Calculated properties

crystal  symmetry  case  theory  remark  result
SrSb2O4  C2/m  -  r2SCAN+rVV10  -  bulk over shear modulus 1.55; longitudinal sound speed 3.01 km/s; transverse sound speed 1.77 km/s; mean sound speed 1.96 km/s; Debye temperature 223 K; minimum lattice thermal conductivity 0.53 W/(m K)
VCoNiIr  Pmmm  -  r2SCAN + SOC  -  magnetic anisotropy constant 3.09 MJ/m³; magnetic anisotropy energy 0.46 meV per magnetic atom; magnetic anisotropy field 37 T; magnetic hardness parameter 9.51; bound on the energy product 9 kJ/m³; spin magnetisation 0.21 T
Mn3GaN  P4/mmm  -  AM05  not the ground state  net moment 0.00 μB/atom
monolayer PtTeSe stacked on monolayer HfS2  -  -  r2SCAN+rVV10  -  binding energy 14.33 meV/Å²; spacing 3.342 Å; interface dipole -0.006 eV
double perovskite Sr2EuRuO6  -  -  DFT-r2SCAN  -  shear modulus 59.9 GPa; Young's modulus 157 GPa; Poisson ratio 0.31; density 6.22 g/cm³; hydrostatic bulk modulus 141 GPa; universal anisotropy index 0.29
MnFe2Pt2Ni5  P4mm  -  SCAN+rVV10  doubtful: it relaxed to a cell whose proportions differ from the given one's by over 8%  density of states within about 0.4 eV of the Fermi level 0.808 states/eV per atom; spin polarisation near the Fermi level -54.99 %; largest spin moment on one atom 3.730 μB
Hf3Pt12Au  P4/mmm  -  DFT-r2SCAN  -  energy of formation -0.87 eV/atom
Ca2LiCdGa6  P-4m2  superlattice period 1 + 1  DFT-PBEsol  -  bulk modulus 54 GPa
amorphous In38Sn34W18Si10 oxide  -  -  r2SCAN+rVV10  a learned potential made the glass  Cahill-Pohl minimum thermal conductivity at 300 K 0.84 W/(m K); Cahill-Pohl minimum thermal conductivity at high temperature 0.92 W/(m K); longitudinal speed of sound 4.55 km/s; transverse speed of sound 2.37 km/s
K2B2Se7  C2/c  -  r2SCAN+rVV10  -  rms displacement at 298 K (K, a) 0.184 Å; rms displacement at 298 K (K, b) 0.166 Å; rms displacement at 298 K (K, c) 0.165 Å; rms displacement at 298 K (B, a) 0.131 Å; rms displacement at 298 K (B, b) 0.133 Å; rms displacement at 298 K (B, c) 0.136 Å
MgVO3  Cmcm  (010)-plane biaxial strain: -3%  DSH  -  largest spin moment on one atom 1.066 μB; median energy of the optical transitions 13.46 eV
BaIn4GeSi2  P4/mmm  lattice fixed to that of BaMg4GeSi2  SevenNet-0 (machine-learned potential)  -  elastic constant C44 2.79 GPa; Poisson's ratio (Hill average) 0.479; longitudinal speed of sound in a polycrystal 3.670 km/s; transverse speed of sound in a polycrystal 0.732 km/s; elastic Debye temperature 87.13 K